First-principles data

- K2TeI4 (I4/mmm): BEEF-vdW elastic stiffness constant C13 2.71 GPa, elastic stiffness constant C33 15.13 GPa, elastic stiffness constant C44 2.48 GPa, νH 0.298, speed of sound (longitudinal, polycrystalline) 2.007 km/s, vt (polycrystal) 1.077 km/s
- Na2AlH5 (P4/mmm): N12 elastic stiffness constant C13 9.48 GPa, elastic stiffness constant C33 90.84 GPa, elastic stiffness constant C44 4.82 GPa, νH 0.319
- RbZnSb (P-6m2): DFT (PBEsol) elastic stiffness constant C13 6.38 GPa, elastic stiffness constant C33 36.29 GPa, elastic stiffness constant C44 10.94 GPa, νH 0.228, speed of sound (longitudinal, polycrystalline) 3.378 km/s, vt (polycrystal) 2.005 km/s
- FeCo2PtN (P4/mmm): hybrid DFT (HSE06) elastic stiffness constant C13 96.03 GPa, elastic stiffness constant C33 317.5 GPa, elastic stiffness constant C44 78.41 GPa, maximum spin magnetic moment on a single atom 3.343 μ_B, νH 0.276, speed of sound (longitudinal, polycrystalline) 5.232 km/s
- B5PAs3Sb (R3m): DFT (PBEsol) elastic stiffness constant C13 41.38 GPa, elastic stiffness constant C33 332.7 GPa, elastic stiffness constant C44 109.0 GPa, νH 0.157, Vickers hardness predicted by an empirical model 18.16 GPa, speed of sound (longitudinal, polycrystalline) 7.596 km/s
- ordered Sr0.5Ca0.5InAlTe4 (P422): DFT (PBEsol) elastic stiffness constant C13 13.93 GPa, elastic stiffness constant C33 66.72 GPa, elastic stiffness constant C44 14.58 GPa, νH 0.257, speed of sound (longitudinal, polycrystalline) 3.026 km/s, vt (polycrystal) 1.730 km/s
- Ba2PtNiSb2 (P-6m2): DFT (PBEsol) elastic stiffness constant C13 31.86 GPa, elastic stiffness constant C33 75.60 GPa, elastic stiffness constant C44 24.89 GPa, maximum spin magnetic moment on a single atom 0.161 μ_B, νH 0.324, speed of sound (longitudinal, polycrystalline) 3.507 km/s
- L10 VIr (P4/mmm): DFT (r2SCAN) elastic stiffness constant C13 224.7 GPa, elastic stiffness constant C33 450.0 GPa, elastic stiffness constant C44 154.0 GPa, νH 0.314, speed of sound (longitudinal, polycrystalline) 5.630 km/s, vt (polycrystal) 2.932 km/s
- ScHfSbO6 (P312): DFT (PBEsol) elastic stiffness constant C13 111.5 GPa, elastic stiffness constant C33 190.8 GPa, elastic stiffness constant C44 90.49 GPa, νH 0.288, speed of sound (longitudinal, polycrystalline) 6.398 km/s, vt (polycrystal) 3.489 km/s
- MoPd3 (R-3m): DFT (r2SCAN) elastic stiffness constant C13 118.5 GPa, elastic stiffness constant C33 366.8 GPa, elastic stiffness constant C44 63.10 GPa, νH 0.377, speed of sound (longitudinal, polycrystalline) 4.944 km/s, vt (polycrystal) 2.200 km/s
- CuZn2AlS4 (I-4): DFT (PBEsol) elastic stiffness constant C13 69.96 GPa, elastic stiffness constant C33 113.3 GPa, elastic stiffness constant C44 48.73 GPa, νH 0.317, speed of sound (longitudinal, polycrystalline) 5.813 km/s, vt (polycrystal) 3.008 km/s
- Ca2MgO3 (P-3m1): DFT (LDA) elastic stiffness constant C13 78.76 GPa, elastic stiffness constant C33 273.9 GPa, elastic stiffness constant C44 97.27 GPa, νH 0.236, speed of sound (longitudinal, polycrystalline) 8.483 km/s, vt (polycrystal) 4.985 km/s
- WRu2Zn (P4/mmm): hybrid DFT (HSE06) elastic stiffness constant C13 168.5 GPa, elastic stiffness constant C33 335.9 GPa, elastic stiffness constant C44 119.6 GPa, νH 0.304, speed of sound (longitudinal, polycrystalline) 5.433 km/s, vt (polycrystal) 2.884 km/s
- MgIn2GeN4 (I-42m): DFT (PBEsol) elastic stiffness constant C13 122.4 GPa, elastic stiffness constant C33 175.7 GPa, elastic stiffness constant C44 100.1 GPa, νH 0.303, speed of sound (longitudinal, polycrystalline) 6.271 km/s, vt (polycrystal) 3.334 km/s
- Y2ScMg (P4mm): DFT (PBEsol) elastic stiffness constant C13 41.52 GPa, elastic stiffness constant C33 46.35 GPa, elastic stiffness constant C44 39.51 GPa, direction-averaged Drude plasma frequency 3.004 eV, ωp (basal plane) 2.961 eV, Drude plasma energy ħω_p along the c axis 3.089 eV
- Ta3In (P4/mmm): HISS+SOC elastic stiffness constant C13 125.6 GPa, elastic stiffness constant C33 261.4 GPa, elastic stiffness constant C44 115.0 GPa, νH 0.282, speed of sound (longitudinal, polycrystalline) 4.527 km/s, vt (polycrystal) 2.494 km/s
- HfIn2Tl (I-4m2): hybrid DFT (HSE06) elastic stiffness constant C13 47.25 GPa, elastic stiffness constant C33 129.2 GPa, elastic stiffness constant C44 40.25 GPa, νH 0.274, speed of sound (longitudinal, polycrystalline) 3.470 km/s, vt (polycrystal) 1.936 km/s